Simulation summary

- Co2As [P-62m]: PBE magnetic moment 1.13 μB per formula unit
- Y6Mg5Sn [Cmmm]: r²SCAN magnetic moment 0.00 μB per formula unit
- monoclinic CoFeH2O4 [P2_1/c]: r²SCAN magnetic moment 0.00 μB per formula unit
- orthorhombic CoFePd2 [Pmmm]: PBEsol (remark: another spin order may be lower) magnetic moment 5.50 μB per formula unit
- tetragonal BaMnSb [P4/nmm]: HSE06 (remark: not the ground state) magnetic moment 4.09 μB per formula unit
- tetragonal Ag2CdGeTe4 [I-4]: r²SCAN+rVV10 magnetic moment 0.00 μB per formula unit
- monoclinic Pt3SiY2 [P2_1/m]: r²SCAN magnetic moment 0.00 μB per formula unit
- orthorhombic BiN12Ni11TiZr35 [Pmm2]: r²SCAN magnetic moment 0.00 μB per formula unit
- monoclinic tin(II) sulfide [P2_1/m]: r²SCAN+rVV10 magnetic moment 0.00 μB per formula unit
- rhombohedral CrF6Sr [R-3m]: BLYP (remark: another spin order may be lower) magnetic moment 2.0 μB per formula unit
- orthorhombic Fe5Ir [Cmmm]: r²SCAN magnetic moment 14.59 μB per formula unit
- triclinic Cl8Li3NaZn2 [P1]: r²SCAN+rVV10 magnetic moment 0.00 μB per formula unit